Formula; System; Theory; Zero phonon line (electron capture at charge +1) [eV]; Relaxation energy (electron capture at charge +1) [eV]; Mean phonon energy (electron capture at charge +1) [meV]; Lower bound on the Huang Rhys factor (electron capture at charge +1); Classical barrier to nonradiative capture (electron capture at charge +1) [eV]; Emission peak if radiative (electron capture at charge +1) [eV]
Rh2O3(II)-type aluminium oxide; Dy_Al; r2SCAN with HSE06 band edges; 6.16; 1.59; 76; 21.0; 3.27; 4.56